SrAl, (10$\bar{1}$0) slab, about 12 Å thick, with In for the outermost Al | HISS+SOC | computed band gap 0.00 eV
CoPbGe (space group F-43m) | DFT (r2SCAN) | chroma C* 4 | lightness L* 80 | redness a* 3 | yellowness b* 2 | least plasma energy over polarisations 3.12 eV | ratio of the second-greatest to the greatest of the three principal plasma energies 1
orthorhombic ScMnGa (space group Imma, #74) | DFT (r2SCAN) | bulk modulus 83 GPa
BaNbAuAs2 (space group I-4m2) | MACE-MPA-0 (machine-learned potential) | energy of formation -0.60 eV/atom
monoclinic YCuI$_{4}$ (001) surface (space group C2/m, #12) | r²SCAN+D4 | surface energy 0.09 J/m2
hexagonal SnNb$_{3}$S$_{6}$ (space group P6$_{3}$/mcm, #193) | DFT (r2SCAN) | permittivity at 633 nm (ε1) 15 | permittivity at 633 nm (ε2) 8.3
Ca2ScO3 (space group Immm) | DFT (r2SCAN) | wavelength (dip in reflectance) 410 nm | reflectance (dip in reflectance) 2 %
monoclinic Pd$_{8}$Ge$_{2}$Te (space group C2/m, #12) | DFT (r2SCAN) | mean Bader basin volume (Pd) 16.3 Å³ | mean Bader basin volume (Ge) 12.2 Å³ | mean Bader basin volume (Te) 20.2 Å³
orthorhombic ScCuGa$_{2}$ (space group Cmcm, #63) | DFT (r2SCAN) | resistivity rise at 300 K 0.36 % per K | resistivity at 77 K 3.7 μΩ cm | resistivity of 8nm wire along best of three axes at 300 K 31 μΩ cm | current weighted mean free path at 300 K 7.8 nm | Drude lifetime at 300 K 12 fs | electronic thermal conductivity by Wiedemann Franz at 300 K 31 W/(m K)
monoclinic TiClBr$_{3}$ (space group Cc, #9) | r²SCAN+D3(BJ) | volume 28.7 Å³/atom
cubic Y$_{2}$NiZn (space group Fm$\bar{3}$m, #225) | DFT (r2SCAN) | shear modulus 35 GPa | Young's modulus 91 GPa
Tutton salt (NH$_{4}$)$_{2}$Fe(SO$_{4}$)$_{2}$·6H$_{2}$O | hybrid DFT (HSE06) | sizes of the largest moments within atomic spheres (Fe) 3.51 μB